We ran PET-OMat-S (machine-learned potential) on Ni₂SSe in P4₂/mcm and found that its volume of the unit cell is 138.0 Å³ and its number of formula units Z is 2. We ran HSE12s on Zr2TiGa3 in P4/mmm and found that its unit cell volume (6 atoms) is 107.5 Å³.